Compound & Symmetry & Case & Functional & Remark & Result \\
\hline
NiSb₂V₂ & P-6m2 & - & DFT-r2SCAN & not an altermagnet & degree of spin polarisation of a current flowing in the best direction 0.00 %; maximum altermagnetic spin splitting 0.00 eV; mean altermagnetic band splitting 0.000 eV \\
Na2CuRhCl6 & R3 & - & DFT-r2SCAN & - & calculated minimum vertical gap between the valence and conduction bands 1.16 eV \\
Im-3m Mo(110) on R-3m LiRhO2(0001) & - & - & r²SCAN+rVV10 & this method failed a lab check: work of separation & ideal work of separation (W_sep) 0.81 J/m² \\
Al₄La₂Pt₃Rh & P-4m2 & - & DFT-r2SCAN & - & worst-axis ρ_0λ 30.0 ×10⁻¹⁶ Ω m² \\
O₄SZn & Cmcm & - & DFT-r2SCAN & - & electron density-of-states effective mass 0.44 mₑ; effective density of states for electrons at T = 300 K 7.3e+18 per cm³; energy difference between the first and second conduction bands 3.01 eV; hole effective mass m_p* 1.9 mₑ; valence band DOS mass 1.9 mₑ; hole effective density of states (Nv) at 300 K 6.8e+19 per cm³ \\
rock-salt SrTe & - & N-on-Te substitution & r²SCAN+rVV10 with HSE06 band edges & further charges may be stable & no-phonon line energy for electron trapping by the defect in charge state 0 1.52 eV; Franck–Condon relaxation energy on electron trapping by the 0 charge state 0.60 eV; mean phonon energy E_ph for capture of an electron by the 0 charge state 14 meV; S (Huang–Rhys, lower bound) for e⁻ capture at q = 0 43.0; classical activation energy for non-radiative electron capture by a centre of charge 0 0.35 eV; peak emission energy E_em for electron capture at charge 0 (if radiative) 0.92 eV \\
Nb₂Se₄V(010) surface & C2/m & slab thickness = 5.2 Å & DFT (LDA) & not the ground state; doubtful & work function φ 4.9 eV \\
MnNb4C2S4 & P2/m & - & DFT-r2SCAN & - & worst-axis ρ_0λ 109 ×10⁻¹⁶ Ω m² \\
LaRh₂Y & P4/mmm & - & DFT-r2SCAN & - & CIELAB lightness L* 73; CIELAB a* (+ red, − green) 3; color parameter b* 0.00; chroma (C*_ab) 3 \\
CsRbZnTe & I-4m2 & - & DFT-r2SCAN & - & largest normal-mode wavenumber at the simulation cell's Brillouin-zone center 79.41 cm⁻¹ \\
SrHfO₃/AgNbO₃ heterojunction on a (001) NdScO₃ substrate & - & - & a dielectric-dependent hybrid with spin–orbit coupling & - & valence band offset ΔE_v (positive if lower in AgNbO₃) -1.264 eV; calculated bandgap of SrHfO₃ 6.321 eV; calculated bandgap of AgNbO₃ 2.225 eV \\
CrNa₃S₆Ti₂ & C2/m & - & DFT-r2SCAN & - & Ti quadrupolar coupling magnitude 6.40 MHz; highest ν_NQR(Ti) 1.36 MHz \\
RbSc(CO3)2 & C2/c & - & DFT-r2SCAN & - & Bader volume averaged over Rb sites 25.0 Å³; Bader volume averaged over Sc sites 8.5 Å³; Bader volume averaged over C sites 3.2 Å³; Bader volume averaged over O sites 15.6 Å³ \\
wurtzite AlN & P6₃mc & O-on-N substitution neighboring a Ca-on-Al substitution & PBE0 & - & (0/+) charge transition level above the VBM 0.89 eV \\
SrCa3Pd2 & C2/m & - & r²SCAN+rVV10 & - & Bader volume averaged over Sr sites 25.1 Å³; Bader volume averaged over Ca sites 28.6 Å³; Bader volume averaged over Pd sites 39.5 Å³ \\
vacancy-ordered double perovskite Cl₆Cs₂Pt & - & under uniaxial strain of +0.8% in the [110] direction & GLLB-SC & doubtful & average electron effective mass 1.03 mₑ \\
Nb3B2 & P4/mbm & - & DFT-r2SCAN & - & niobium 4d density of states at the Fermi energy per eV per niobium atom 0.35; boron 2p density of states at the Fermi energy per eV per boron atom 0.083 \\
CuInPt₂ & P4/mmm & - & DFT-r2SCAN & - & percentage change in lattice constant a for a volume change of 1% 0.34; percent c-axis strain at 1% volumetric strain 0.33 \\
Cd₀.₉₃₇₅Zn₀.₀₆₂₅Se/Cd₀.₅Mg₀.₅Se₀.₆₂₅Te₀.₃₇₅ heterojunction on a (001) Zn₀.₁₂₅Cd₀.₈₇₅Se substrate & - & - & HSE06 with spin–orbit coupling & - & conduction band offset ΔE_c (positive if lower in Cd0.9375Zn0.0625Se) 0.696 eV; valence band offset ΔE_v (positive if lower in Cd₀.₅Mg₀.₅Se₀.₆₂₅Te₀.₃₇₅) -0.203 eV; calculated bandgap of Cd0.9375Zn0.0625Se 1.41 eV; calculated bandgap of Cd₀.₅Mg₀.₅Se₀.₆₂₅Te₀.₃₇₅ 1.90 eV \\
ordered Cs₀.₅Rb₁.₅NpS₃ & C2/m & - & r²SCAN+rVV10 & - & per-atom electron population of the occupied Cs(5p) states 6.0; mean energy of the filled cesium 5p states measured from the valence band edge -7.70 eV; per-atom electron population of the occupied Rb(4p) states 6.0; mean energy of the filled rubidium 4p states measured from the valence band edge -10.87 eV; per-atom electron population of the occupied Np(6d) states 2.3; per-atom electron population of the occupied Np(5f) states 3.9 \\
Cl₆InPuSn & P4₂nm & - & r²SCAN+U & - & magnitude of the spin contribution to the plutonium magnetic moment in the presence of SOC 4.56 Bohr magnetons; net spin magnetisation including spin-orbit coupling 4.85 μB per formula unit \\
CuFe₂Ni₅ & I4/mmm & - & DFT-r2SCAN & - & imaginary part of the interband dielectric function at 3 eV 13; imaginary part of the interband dielectric function at 5 eV 5.2 \\
CSbTiZr & P-6m2 & - & DFT-r2SCAN & - & ħω_p 4.59 eV; v_F,rms 4.80 ×10⁵ m/s; interconnect figure of merit ρλ 11.8 ×10⁻¹⁶ Ω m²; smallest principal plasma frequency 3.22 eV; plasma frequency along the direction where it is highest 5.14 eV; resistivity scaling figure of merit ρλ for the best axis 9.42 ×10⁻¹⁶ Ω m² \\
bcc W(110) with a Cu₂GeTe₃(010) overlayer, fit 4 & - & - & r²SCAN+rVV10 & - & ideal work of separation (W_sep) 2.32 J/m²; shortest nearest-neighbor distance across the interface 2.57 Å; ΔΦ (Cu₂GeTe₃ relative to W) -0.442 eV \\